monoclinic Rb2SnF2Cl4 in C2/m, No. 12
functional: HSE06
mean distance from the Sn site to its 2 nearest neighbours: 1.979 Å